{"formula": "monoclinic In₂GaF₅", "sg": "C2/c", "xc": "r2SCAN+rVV10", "mean force-constant self-term for In [N/m]": 48, "mean force-constant self-term for Ga [N/m]": 354, "mean force-constant self-term for F [N/m]": 108}
{"formula": "rhombohedral Sr₃MoO₆", "sg": "R3̄", "xc": "r2SCAN", "mean force-constant self-term for Sr [N/m]": 136, "mean force-constant self-term for Mo [N/m]": 509, "mean force-constant self-term for O [N/m]": 172}
{"formula": "Sr3ScIrO6", "sg": "R-3c", "xc": "r2SCAN", "mean force-constant self-term for Sr [N/m]": 124, "mean force-constant self-term for Sc [N/m]": 265, "mean force-constant self-term for Ir [N/m]": 579, "mean force-constant self-term for O [N/m]": 171}
{"formula": "Li2Sn(OH)6", "sg": "P21/c", "xc": "r2SCAN", "mean force-constant self-term for Li [N/m]": 79, "mean force-constant self-term for Sn [N/m]": 466, "mean force-constant self-term for O [N/m]": 377, "mean force-constant self-term for H [N/m]": 260}
{"formula": "monoclinic BiRuSe", "sg": "P2₁/c", "xc": "r2SCAN", "mean force-constant self-term for Bi [N/m]": 159, "mean force-constant self-term for Ru [N/m]": 240, "mean force-constant self-term for Se [N/m]": 183}
{"formula": "zincblende beryllium selenide", "xc": "r2SCAN", "mean force-constant self-term for Be [N/m]": 127, "mean force-constant self-term for Se [N/m]": 173}
{"formula": "Dy3Au3Sb4", "sg": "I-43d", "xc": "r2SCAN", "mean force-constant self-term for Dy [N/m]": 82, "mean force-constant self-term for Au [N/m]": 113, "mean force-constant self-term for Sb [N/m]": 116}
{"formula": "trigonal Th₂N₂Se", "sg": "P3̄m1", "xc": "r2SCAN", "mean force-constant self-term for Th [N/m]": 250, "mean force-constant self-term for N [N/m]": 164, "mean force-constant self-term for Se [N/m]": 91}
{"formula": "K2FeF4", "sg": "I4/mmm", "xc": "r2SCAN+U", "mean force-constant self-term for K [N/m]": 40, "mean force-constant self-term for Fe [N/m]": 215, "mean force-constant self-term for F [N/m]": 76}
{"formula": "monoclinic BaCaCoN₂", "sg": "C2/m", "xc": "r2SCAN", "mean force-constant self-term for Ba [N/m]": 93, "mean force-constant self-term for Ca [N/m]": 113, "mean force-constant self-term for Co [N/m]": 217, "mean force-constant self-term for N [N/m]": 149}
{"formula": "monoclinic LiLa₂MoO₆", "sg": "P2₁/c", "xc": "r2SCAN+U", "mean force-constant self-term for Li [N/m]": 45, "mean force-constant self-term for La [N/m]": 176, "mean force-constant self-term for Mo [N/m]": 502, "mean force-constant self-term for O [N/m]": 164}
{"formula": "monoclinic CaCuVTe₃", "sg": "P2₁/m", "xc": "r2SCAN+rVV10", "mean force-constant self-term for Ca [N/m]": 51, "mean force-constant self-term for Cu [N/m]": 58, "mean force-constant self-term for V [N/m]": 91, "mean force-constant self-term for Te [N/m]": 96}